Calculated properties

Q: What does spin-polarised G0W0@HSE06 (with PBEsol+U's spin-orbit coupling added) give for ferroferric oxide (No. 74) (start: HSE06)?
A: The splitting of the conduction edge between the spins by G0W0 from HSE06 with spin-orbit coupling is 0.96 eV and the margin from the conduction edge up to the lowest empty d level by G0W0 from HSE06 with spin-orbit coupling is 0.00 eV.